## AuNiSn2 (space group P-3m1)
PBEsol results
conventional cell volume (4 atoms): 77.60 Å³
volume per atom: 19.40 Å³

## MoN (space group P6_3mc)
PBE results
unit cell volume: 47.91 Å³
number of formula units Z: 2

## nitratine (NaNO3) (space group R-3c)
LDA results
volume of the conventional unit cell (hexagonal axes, Z = 6): 338.9 Å³

## 4H-SiC
r2SCAN+rVV10 results
cell volume (Z = 4): 82.40 Å³